[DFT (r2SCAN)] CaZrZn (I4/mmm): wavelength of the reflectance dip = 410 nm, reflectance at the dip = 39 %
[r²SCAN+rVV10] TiTaSe4 (P2/m): wavelength of the reflectance dip = 460 nm, reflectance at the dip = 21 %
[DFT (r2SCAN)] La2Ir (Pnma): wavelength of the reflectance dip = 500 nm, reflectance at the dip = 29 %
[DFT (r2SCAN)] Ti4Sb3 (I-43d): wavelength of the reflectance dip = 520 nm, reflectance at the dip = 39 %
[r²SCAN+rVV10] Ga2GePo (I-42d): wavelength of the reflectance dip = 490 nm, reflectance at the dip = 40 %
[DFT (r2SCAN)] Sr5LaMg6 (Immm): wavelength of the reflectance dip = 480 nm, reflectance at the dip = 50 %
[DFT (r2SCAN)] Ta2NiGa3 (P63/mmc): wavelength of the reflectance dip = 660 nm, reflectance at the dip = 47 %
[DFT (r2SCAN)] Sc2Pt2Si (C2/c): wavelength of the reflectance dip = 400 nm, reflectance at the dip = 40 %
[DFT (r2SCAN)] MgCoGa5 (P4/mmm): wavelength of the reflectance dip = 540 nm, reflectance at the dip = 62 %
[DFT (r2SCAN)] NbNiAu (P-6m2): wavelength of the reflectance dip = 710 nm, reflectance at the dip = 53 %
[DFT (r2SCAN)] CaPtCuAl5 (Imm2): wavelength of the reflectance dip = 720 nm, reflectance at the dip = 54 %
[DFT (r2SCAN)] TaCoIr (P63/mmc): wavelength of the reflectance dip = 540 nm, reflectance at the dip = 52 %